Calculated properties

Task: estimate the r2SCAN+U+rVV10 result for Br$_3$CsMn [P6$_3$/mmc, No. 194].
Answer: energy above the convex hull 0.0 meV atom⁻¹ and mass per unit volume 4.45 g/cm³
Measurements on Br3CsMn (P63/mmc) find a density of 4.3 g/cm³ (CsNiCl3 type, 298 K, pycnometry).

Task: estimate the r²SCAN result for Co2TiSi [Fm-3m].
Answer: single-axis rms displacement u$_{rms}$ (Co, 0 K) 0.038 angstrom, single-axis rms displacement u$_{rms}$ (Ti, 0 K) 0.037 angstrom and single-axis rms displacement u$_{rms}$ (Si, 0 K) 0.045 angstrom

Task: estimate the r²SCAN result for Ba$_2$LaO$_6$V [Fm$\bar{3}$m, No. 225].
Answer: electron DOS effective mass 2.8 m0, conduction-band effective DOS at 300 K 1.2e+20 per cm³, energy difference between the first and second conduction bands 0.55 eV, effective mass of holes 2.9 m0, valence-band density-of-states effective mass 10 m0 and hole effective density of states (Nv) at 300 K 8.5e+20 per cm³

Q: What does r2SCAN with spin–orbit coupling give for zinc-blende InP [F-43m]?
A: The intrinsic Seebeck coefficient at 600 K with DOS scattering is -864 μV K⁻¹ and the intrinsic Seebeck coefficient at 900 K with DOS scattering is -563 μV K⁻¹.

Q: What does r2SCAN+rVV10 with HSE06 band edges give for P63/m Si3N4(10-10) on P-3m1 CaMg2As2(0001)?
A: The VBO (Si$_3$N$_4$ − CaMg$_2$As$_2$) is -1.94 eV and the CBO (Si$_3$N$_4$ − CaMg$_2$As$_2$) is 2.00 eV.

Q: What does r²SCAN give for CaO$_5$Sn$_2$ [Cmcm, No. 63]?
A: The 5s-projected electron count per Sn site in the occupied bands is 0.7, the tin 5s band centre (filled states only, valence band top at zero) is -6.08 eV, the 5p-projected electron count per Sn site in the occupied bands is 0.9, the tin 5p band centre (filled states only, valence band top at zero) is -3.25 eV, the 2p-projected electron count per O site in the occupied bands is 5.1 and the oxygen 2p band centre (filled states only, valence band top at zero) is -1.77 eV.

Q: What does r2SCAN+rVV10 give for a (11$\bar{2}$0) slab of NiRhSi$_4$ [R$\bar{3}$m, No. 166] (5.8 Å film)?
A: The workfunction is 4.94 eV.

Task: estimate the r²SCAN result for AuCa$_2$Ga$_3$ [Cm, No. 8].
Answer: ε$_1$ at 633 nm -0.14 and dielectric loss factor ε″ at 633 nm wavelength 23

Task: estimate the HSE06 result for C$_{10}$H$_{20}$O$_2$ [P2$_1$, No. 4].
Answer: calculated bandgap 7.22 eV

Task: estimate the PBEsol result for a neutral P-on-As antisite (site 1 of 2) in In8PAs6Sb [Fmm2] (32-atom cell, from the pure elements).
Answer: formation enthalpy 0.03 eV

Q: What does r2SCAN-L give for Ca$_2$Ga$_4$Sr [Immm, No. 71]?
A: The cell volume per atom is 25.7 A^3/atom.

Q: What does HISS give for As$_4$Ga$_5$Sb [I$\bar{4}$, No. 82]?
A: The calculated bandgap is 1.66 eV.

Q: What does r²SCAN give for AsBBa$_3$O$_3$ [P6$_3$/mmc, No. 194]?
A: The mean on-site force constant Φ$_{ii}$ of Ba is 79 N/m, the mean on-site force constant Φ$_{ii}$ of B is 576 N/m, the mean on-site force constant Φ$_{ii}$ of As is 53 N/m and the mean on-site force constant Φ$_{ii}$ of O is 264 N/m.

Q: What does B3LYP give for BCd$_{11}$LiO$_{24}$Zn$_{11}$ [P1, No. 1]?
A: The net magnetic moment μ is 0.00 μ_B/atom.

Q: What does r²SCAN give for Ca$_7$N$_2$PbTl$_2$ [Cmmm, No. 65]?
A: The cell volume per atom is 24.5 A^3/atom.

Task: estimate the r2SCAN+rVV10 result for RbSe$_3$SiTl [C2/m, No. 12].
Answer: energy above the convex hull 0.0 meV atom⁻¹, E$_{coh}$ 3.54 eV atom⁻¹, mass per unit volume 5.00 g/cm³ and formation energy per atom including spin-orbit coupling -0.834 eV atom⁻¹

Q: What does r2SCAN+rVV10 give for Pt (111) on a HfSi$_2$ (101) substrate (remark: this method failed its lab check)?
A: The work of separation W$_{sep}$ is 4.47 J/m^2, the interfacial work of adhesion (bounded above by 2γ of the metal) is 4.20 J/m^2 and the Young's contact angle is 0 deg.

Task: estimate the r2SCAN shifted to the HSE06 gap result for O$_4$STe [Ima2, No. 46].
Answer: energy at which direct absorption first reaches 1 per micrometre 4.63 eV, calculated onset energy in excess of the band gap E$_g$ 0.27 eV, energy at which direct absorption first reaches 10 per micrometre 4.65 eV, absorption coefficient at 589 nm from direct transitions 0.00 per μm and theoretical maximum power conversion efficiency of a 0.5 μm thick solar cell from direct absorption 0.0 %

Task: estimate the r2SCAN+rVV10 result for bismuth on the mercury site (Bi$_{\mathrm{Hg}}$) in cinnabar-type HgO (1 in 12).
Answer: unit cell dimension a 3.563 angstrom, cell parameter along the c axis 8.760 angstrom, mean distance between the dopant and its 2 nearest neighbours 2.274 angstrom and volume change per atom -0.596 %

Task: estimate the r²SCAN result for Al$_{16}$Br$_{11}$I$_{13}$P$_8$ [P1, No. 1].
Answer: compression modulus 12 GPa

Task: estimate the r²SCAN result for La$_2$O$_5$Zr [Pnma, No. 62].
Answer: E$_{form}$ -3.74 eV atom⁻¹

Q: What does r2SCAN0 give for O$_{18}$Pb$_2$Se$_5$V$_3$ [Pnma, No. 62] (remark: in its own antiferromagnetic order)?
A: The net magnetic moment μ is 0.00 μ_B/atom.

Q: What does r²SCAN give for Al$_4$Ba$_3$O$_9$ [P$\bar{1}$, No. 2] (at 300 K)?
A: The 3rd-order/2nd-order force ratio in percent for thermal displacements with classical statistics is 16, the percent of heat-carrying phonon scattering due to four-phonon processes is 9 and the Wigner coherence term as a percentage of total κ$_L$ is 15.

Q: What does r²SCAN give for Sr6TaO8 [Fm-3m]?
A: The F$_{vib}$ including zero-point energy at 50 K is 45 meV atom⁻¹, the F$_{vib}$ including zero-point energy at 100 K is 42 meV atom⁻¹, the F$_{vib}$ including zero-point energy at 200 K is 27 meV atom⁻¹, the F$_{vib}$ including zero-point energy at 298 K is 4 meV atom⁻¹, the F$_{vib}$ including zero-point energy at 600 K is -110 meV atom⁻¹ and the F$_{vib}$ including zero-point energy at 1000 K is -319 meV atom⁻¹.